Calculated properties

Q: What does DFT (PBEsol) give for Al3PSb2 [P3m1, No. 156] (with the lattice vectors of Ga3PSb2)?
A: The lowest optical phonon at the zone centre (negative if imaginary) is 43.22 cm⁻¹.

Task: estimate the DFT (PBEsol) result for the Ti-Ru-Al compound Ti2Ru3Al [P4/mmm, No. 123] ((001) biaxial strain, ε∥ = +3.6%, ε⊥ = 0).
Answer: lowest optical phonon at the zone centre (negative if imaginary) 100.1 cm⁻¹

Task: estimate the MACE-MPA-0 (machine-learned potential) result for Ti6Zn2C (titanium zinc carbide) [Fm-3m, No. 225].
Answer: lowest optical phonon at the zone centre (negative if imaginary) 86.41 cm⁻¹

Task: estimate the r2SCAN meta-GGA result for the Sr-Pt-Pd compound Sr2PtPd3 [R-3m, No. 166] (+1.6% equibiaxial strain in (10-10)).
Answer: lowest optical phonon at the zone centre (negative if imaginary) 76.48 cm⁻¹